compound  symmetry  case  method  remark  (-/2-) CTL above the VBM [eV]  (-/2-) CTL below the CBM [eV]
Ga4Sb2SeSn  I-42m, no. 121  tin-site vacancy  DD-RSH-CAM  further charges may be stable  0.46  0.28